Computed values

[r2SCAN+DMFT at 600 K with a fixed double counting] InTi₃O [Cmcm, No. 63]: smaller of the magnetic-ion shares of the valence and conduction band edge states in DMFT, taken as 0 when no gap exists or a wide band sets it = 0.00 %
[PBEsol+DMFT at 600 K with a fixed double counting] CoNiBa₂N₂ [C2/m, No. 12], double counting: fixed, bands: pbesol, kelvin: 600: smaller of the magnetic-ion shares of the valence and conduction band edge states in DMFT, taken as 0 when no gap exists or a wide band sets it = 0.00 %
[PBEsol+DMFT at 600 K with a fixed double counting] Cr₅GaSe₈ [F-43m, No. 216]: smaller of the magnetic-ion shares of the valence and conduction band edge states in DMFT, taken as 0 when no gap exists or a wide band sets it = 19 %
[PBEsol+DMFT at 600 K with a fixed double counting] Sn₂CuFe₂ [Pmma, No. 51]: smaller of the magnetic-ion shares of the valence and conduction band edge states in DMFT, taken as 0 when no gap exists or a wide band sets it = 0.00 %